Q: What does DFT (r2SCAN) give for orthorhombic ScSn (No. 63)?
A: The total DOS at the Fermi energy calculated with SOC is 0.57 per eV per atom.

Task: estimate the r2SCAN+rVV10 result for a cubic FeNi₃(110)/monoclinic HfO₂(10-1) junction (remark: this method failed a lab check: work of separation).
Answer: separation work 2.02 J/m^2

Q: What does r2SCAN+D4 give for trigonal Y₂Sb₆Si₂B₉N₉Te₆ (No. 143)?
A: The net spin moment is 0.00 μB/atom.

Task: estimate the r2SCAN+rVV10 with HSE06 band edges result for S on Ga's site in Ga2TeS2 (Cc) (site 4a at 0 0.07 0, in the growth that favours it most).
Answer: formation energy at the VBM for charge state +3 3.05 eV, formation energy at the VBM for charge state +2 2.46 eV, formation energy at the VBM for charge state +1 2.22 eV, formation energy at the VBM for charge state 0 2.95 eV, formation energy at the VBM for charge state -1 4.00 eV and formation energy at the VBM for charge state -2 5.86 eV

Task: estimate the DFT (r2SCAN) result for ScMo2AlC2 (P63/mmc).
Answer: Tc with μ* = 0.10 5.5 K and Tc with μ* = 0.16 2.4 K

Task: estimate the DFT (r2SCAN) result for orthorhombic Ta₁₄NbRh (No. 65).
Answer: ε_1 at 633 nm -6.0 and imaginary part of the dielectric constant at a wavelength of 633 nm 16

Task: estimate the r2SCAN+rVV10 result for monoclinic K₂LaNpTe₄ (No. 10).
Answer: ΔE_hull 0.0 meV/atom, cohesive energy per atom 4.21 eV/atom, density 5.32 g/cm³ and formation energy with SOC -1.557 eV/atom

Q: What does hybrid DFT (HSE06) give for Ga_{Ag} in tetragonal ordered AgGa₀.₅Al₀.₅Te₂ (No. 82) (site 2a at 0 0 0) (remark: further charges may be stable)?
A: The (0/+2) thermodynamic transition level above the valence band edge is 0.72 eV and the (0/+2) thermodynamic transition level below the conduction band edge is 0.92 eV.